Zn5Se2Te3 [I-4m2, No. 119] by Stillinger-Weber (force field) => unit cell volume (20 atoms) 523.1 Å³
Sr2HfZrO6 [I4/m, No. 87] by MACE-MPA-0 (machine-learned potential) => unit cell volume 283.6 Å³, number of formula units Z 2, volume per atom 14.18 Å³
HfSi5Ge6 [Cm] by SevenNet-l3i5 (machine-learned potential) => unit cell volume (24 atoms) 514.5 Å³
Nb2Ti3W3N8 [P3m1, No. 156] by r2SCAN meta-GGA => unit cell volume (16 atoms) 163.0 Å³
Ba2Au2AsSb [P-6m2, No. 187] by DFT (PBEsol) => unit cell volume (6 atoms) 170.5 Å³
Ti2Co3NiSi3Ge [P1] by HSE06 hybrid DFT => unit cell volume 126.8 Å³, number of atoms in the cell 10, volume per atom 12.68 Å³
Pb4Y3F17 [R-3, No. 148] by r²SCAN+rVV10 => unit cell volume (hexagonal axes, 144 atoms) 1973 Å³, volume per atom 13.70 Å³
hcp Mg [P63/mmc] by PET-OMat-S (machine-learned potential) => unit cell volume (2 atoms) 45.34 Å³
Al3N2Sb [P3m1, No. 156] by DFT (PBEsol) => unit cell volume 90.31 Å³, number of formula units Z 1
Be2TeSe [P-4m2, No. 115] by r2SCAN meta-GGA => unit cell volume (4 atoms) 79.48 Å³, volume per atom 19.87 Å³
diamond-cubic Ge [Fd-3m, No. 227] by GFN1-xTB (tight binding) => unit cell volume (8 atoms) 195.1 Å³
W3TiS7Se [P3m1, No. 156] by PBE+D3(BJ) => unit cell volume (12 atoms) 214.0 Å³
Sc2SnN [P63/mmc, No. 194] by DFT (PBEsol) => unit cell volume (Z = 2) 132.2 Å³, volume per atom 16.52 Å³
MgIn2S4 [Fd-3m, No. 227] by PET-MAD-S 1.6 (machine-learned potential) => unit cell volume (56 atoms) 1258 Å³, volume per atom 22.47 Å³
La2SnTe [R-3m, No. 166] by DFT (PBE) => unit cell volume (hexagonal axes) 423.6 Å³, number of atoms in the cell 12, volume per atom 35.30 Å³
Li4Fe4P2SbAs [I4mm, No. 107] by PET-OMat-S (machine-learned potential) => unit cell volume 353.6 Å³, number of atoms in the cell 24
CaFe2(CO3)4 [P-1, No. 2] by r²SCAN+U => unit cell volume 211.3 Å³, number of atoms in the cell 19, volume per atom 11.12 Å³
Cu4SiP10 [R3m, No. 160] by r2SCAN meta-GGA => unit cell volume (hexagonal axes, Z = 3) 749.2 Å³
Sn2Ge3SiO12 [Cmm2, No. 35] by r2SCAN meta-GGA => unit cell volume 357.1 Å³, number of atoms in the cell 36, volume per atom 9.920 Å³
TaVN2 [P3m1, No. 156] by PET-OMAD-S (machine-learned potential) => unit cell volume (Z = 1) 46.37 Å³
BiNiRhO6 [P42nm, No. 102] by r²SCAN+U => unit cell volume (Z = 2) 206.3 Å³, volume per atom 11.46 Å³
Al2Ga3P4As [Cm, No. 8] by MACE-MPA-0 (machine-learned potential) => unit cell volume (20 atoms) 426.7 Å³
K5HfO3N [P-1] by r2SCAN meta-GGA => unit cell volume (Z = 4) 1059 Å³
CaBe2Ge2-type SrPd2Sb2 by PET-MAD-S 1.6 (machine-learned potential) => unit cell volume (10 atoms) 234.2 Å³, volume per atom 23.42 Å³
WOCl4 [P-1] by r²SCAN+D3(BJ) => unit cell volume (12 atoms) 289.0 Å³
ScCoH6 [R-3m, No. 166] by BLYP => unit cell volume (hexagonal axes) 163.4 Å³, number of atoms in the cell 24
Ag2InGaO4 [C2/m, No. 12] by DFT (PBEsol) => unit cell volume 211.9 Å³, number of formula units Z 2
Rb2AgBiF6 [Fm-3m] by r2SCAN meta-GGA => unit cell volume 792.2 Å³, number of formula units Z 4, volume per atom 19.80 Å³
L12 YPd3 by revTPSS => unit cell volume 67.20 Å³, number of atoms in the cell 4
Ti3P [I-4, No. 82] by r2SCAN meta-GGA => unit cell volume (Z = 8) 491.2 Å³
La5Rh2Sn [I4/mcm, No. 140] by r2SCAN meta-GGA => unit cell volume 932.5 Å³, number of atoms in the cell 32, volume per atom 29.14 Å³
Sr2MnReO6 [Fm-3m] by DFT (PBEsol) (remark: doubtful) => unit cell volume (Z = 4) 472.2 Å³